First-principles data

Q: What does hybrid DFT (HSE06) give for delafossite RhAgO2?
A: The calculated minimum direct band gap is 2.46 eV.

Q: What does r2SCAN+U give for cubic rubidium hexafluorotitanate in Fm-3m?
A: The calculated minimum direct band gap is 5.76 eV.

Task: estimate the PET-OMAD, quasi-harmonic to first order, on a structure that the potential relaxed and DFT didn't result for Cu2Sr in P6/mmm.
Answer: average linear thermal expansion coefficient at 300 K (machine-learning potential) 20.5 10⁻⁶/K, lattice thermal expansion coefficient (1/a)(da/dT) at 300 K with an ML potential 16.1 10⁻⁶/K, MLIP-predicted axial thermal expansion coefficient α_b at 300 K 16.1 10⁻⁶/K and thermal expansion coefficient along the c axis at 300 K from a machine-learned potential 29.3 10⁻⁶/K

Task: estimate the DFT (r2SCAN) result for Li2BeO2 in I-42d.
Answer: density 2.36 g/cm3, energy relative to the most stable decomposition products -9 meV per atom and atomisation energy per atom 4.92 eV atom⁻¹

Q: What does r2SCAN+D3(BJ) give for Mo3WS8 in Pmm2?
A: The mean atomic volume is 18 Å3/atom.

Task: estimate the r2SCAN+rVV10 result for rock salt calcium selenide in Fm-3m ((001) in-plane biaxial strain of -1%).
Answer: mean atomic volume 25 Å3/atom

Q: What does r2SCAN+rVV10 give for AlLa2Cl in I4_1/amd?
A: The heat of formation is -1.1 eV atom⁻¹.

Q: What does DFT (PBEsol) give for AgCuS in Cmcm?
A: The lowest q = 0 optical phonon frequency ν_opt (minus sign if imaginary) is 33.02 1/cm.

Q: What does VASP (PBEsol) give for niobium-doped WS2 containing 5 mol% WSe2, with a dopant concentration of 10^20.7 cm⁻³, grown at 1100 °C and anion share 0.65 (remark: an upper limit)?
A: The log10 of the compensating charge density in e/cm³ is 12.

Task: estimate the PET-MAD-S 1.6 (machine-learned potential) result for Cd2STe in R-3m.
Answer: mean atomic volume 24 Å3/atom

Task: estimate the DFT-LDA result for rock-salt BaTe in Fm-3m (+1% biaxial strain in the (110) plane) (remark: doubtful).
Answer: electron band mass 0.34 m_e

Task: estimate the HSE06@PBE result for CdMgGe2O6 in R3.
Answer: calculated E_gap 4.2 eV